We ran the study of adsorption in HSE06 (starting from r2SCAN's structures) on rhombohedral ordered Hf₀.₇₅Ti₀.₂₅N(01-18) in R-3m and found that its HSE06 adsorption energy of H is -0.713 eV.